Computed values

DFT (r2SCAN) run on Li₂Cu₂O(SO₄)₂ (space group P4₂) finished: C16 = -4.2 GPa
DFT (r2SCAN) run on LiBaGe₂ (space group Pnma) finished: C44 = 22.5 GPa, C55 = 16.2 GPa, C66 = 36.8 GPa
DFT (r2SCAN) run on eta-TiNi₃ (space group P6₃/mmc) finished: C11 = 370 GPa, C12 = 148 GPa, C13 = 123 GPa, C33 = 401 GPa, C44 = 92.3 GPa
DFT (r2SCAN) run on WMoNiB₂ (space group Imm2) finished: C11 = 555 GPa, C12 = 224 GPa, C13 = 250 GPa, C22 = 583 GPa, C23 = 167 GPa, C33 = 569 GPa
r2SCAN+rVV10 run on La₂ZnP (space group Cmcm) finished: C11 = 89.9 GPa, C12 = 31.7 GPa, C13 = 61.0 GPa, C22 = 91.0 GPa, C23 = 38.4 GPa, C33 = 99.1 GPa
DFT (r2SCAN) run on Cu₃S₂F₂ (space group P2₁/c) finished: C46 = -9.7 GPa
DFT (r2SCAN) run on Mg₆GaSn₅ (space group P2/m) finished: C44 = 7.0 GPa, C55 = 23.5 GPa, C66 = 7.9 GPa, C15 = 8.7 GPa, C25 = -4.2 GPa, C35 = 1.7 GPa
DFT (r2SCAN) run on Sr₂SnO₄ (distrontium stannate) (space group Pbam) finished: C44 = 66.8 GPa, C55 = 43.1 GPa, C66 = 63.6 GPa
DFT (r2SCAN) run on VNi₄P₁₆ (space group C2/c) finished: C46 = -4.5 GPa
r2SCAN+rVV10 run on AlTeS3 (space group P21/c) finished: C46 = -0.5 GPa
DFT (r2SCAN) run on Ca₃Zn₄ (space group Immm) finished: C44 = 16.5 GPa, C55 = 21.0 GPa, C66 = 28.1 GPa
r2SCAN+U and HSE06 run on Ba₃Fe₂TiO₉ (space group P6₃mc) finished: C11 = 247 GPa, C12 = 88.9 GPa, C13 = 66.8 GPa, C33 = 264 GPa, C44 = 59.5 GPa
DFT (r2SCAN) run on AgBi2IrO6 (space group R3) finished: C11 = 159 GPa, C12 = 124 GPa, C13 = 76.8 GPa, C33 = 71.6 GPa, C44 = 29.9 GPa, C14 = -6.4 GPa
DFT (r2SCAN) run on Zr2VNi4As4 (space group Pm) finished: C44 = 85.3 GPa, C55 = 64.7 GPa, C66 = 68.8 GPa, C15 = -8.2 GPa, C25 = 5.2 GPa, C35 = -8.0 GPa
r2SCAN+rVV10 run on C₄H₈Br₂CuN₂O₄ (space group C2/c) finished: C44 = 14.2 GPa, C55 = 12.9 GPa, C66 = 12.9 GPa, C15 = 7.0 GPa, C25 = -2.8 GPa, C35 = 1.6 GPa
DFT (r2SCAN) run on ScVPt₂Sn₂ (space group Pmn2₁) finished: C11 = 200 GPa, C12 = 80.3 GPa, C13 = 90.6 GPa, C22 = 195 GPa, C23 = 92.9 GPa, C33 = 187 GPa
DFT (r2SCAN) run on Sc₅ZrNi₆ (space group Cmmm) finished: C44 = 49.3 GPa, C55 = 47.9 GPa, C66 = 48.8 GPa
DFT (r2SCAN) run on K₂ZrGe₂O₇ (space group C2/c) finished: C11 = 178 GPa, C12 = 52.9 GPa, C13 = 33.4 GPa, C22 = 146 GPa, C23 = 13.8 GPa, C33 = 108 GPa
DFT (r2SCAN) run on CrCoRu (space group P2₁/m) finished: C11 = 294 GPa, C12 = 67.1 GPa, C13 = 124 GPa, C22 = 343 GPa, C23 = 86.8 GPa, C33 = 310 GPa
DFT (r2SCAN) run on Ba3Rh2Au2 (space group C2/m) finished: C11 = 64.1 GPa, C12 = 27.9 GPa, C13 = 27.2 GPa, C22 = 83.1 GPa, C23 = 33.0 GPa, C33 = 58.5 GPa
r2SCAN+rVV10 run on Hf₂TiS₆ (space group C2/m) finished: C44 = 48.1 GPa, C55 = 31.6 GPa, C66 = 24.4 GPa, C15 = 7.0 GPa, C25 = 10.2 GPa, C35 = 38.9 GPa
DFT (r2SCAN) run on Ca₂NiAu₃Ga₄ (space group P4̄m2) finished: C11 = 109 GPa, C12 = 62.4 GPa, C13 = 82.2 GPa, C33 = 133 GPa, C44 = 25.3 GPa, C66 = 22.5 GPa
r2SCAN+rVV10 run on Nb₇S₁₂ (space group C2/m) finished: C11 = 195 GPa, C12 = 50.2 GPa, C13 = 19.0 GPa, C22 = 195 GPa, C23 = 18.9 GPa, C33 = 85.5 GPa
r2SCAN+rVV10 and r2SCAN run on ZnBeTe₂ (space group Pmc2₁) finished: C44 = 26.8 GPa, C55 = 26.3 GPa, C66 = 31.3 GPa
DFT (r2SCAN) run on CrV2S4 (space group C2/m) finished: C44 = 71.3 GPa, C55 = 63.6 GPa, C66 = 64.0 GPa, C15 = -13.0 GPa, C25 = 10.8 GPa, C35 = 15.6 GPa
DFT (r2SCAN) run on Dy2Cu(SO4)2(TeO3)2 (space group P-1) finished: C44 = 37.0 GPa, C55 = 50.8 GPa, C66 = 32.4 GPa, C14 = 7.8 GPa, C15 = 1.2 GPa, C16 = 11.5 GPa
DFT (r2SCAN) run on Sc₃WB₇ (space group Cmcm) finished: C11 = 426 GPa, C12 = 93.7 GPa, C13 = 92.4 GPa, C22 = 364 GPa, C23 = 107 GPa, C33 = 466 GPa
r2SCAN+rVV10 and r2SCAN run on Sr₂BiGaS₅ (space group Cmc2₁) finished: C11 = 109 GPa, C12 = 32.4 GPa, C13 = 35.2 GPa, C22 = 71.3 GPa, C23 = 41.2 GPa, C33 = 69.7 GPa
r2SCAN+rVV10 run on C₈H₂₃AgN₂O₅ (space group P1̄) finished: C24 = -1.7 GPa, C25 = 2.2 GPa, C26 = -0.1 GPa, C34 = -2.5 GPa, C35 = 5.8 GPa, C36 = 0.3 GPa
DFT (r2SCAN) run on Co2HfGa (space group Fm-3m) finished: C11 = 266 GPa, C12 = 113 GPa, C44 = 110 GPa
DFT (r2SCAN) run on BiMg₂RhO₆ (space group R3) finished: C11 = 276 GPa, C12 = 112 GPa, C13 = 111 GPa, C33 = 232 GPa, C44 = 94.0 GPa, C14 = -6.3 GPa
DFT (r2SCAN) run on Mn₂Pd₂Au₃ (space group C2/m) finished: C44 = 62.6 GPa, C55 = 42.4 GPa, C66 = 71.1 GPa, C15 = -11.1 GPa, C25 = 3.0 GPa, C35 = 10.6 GPa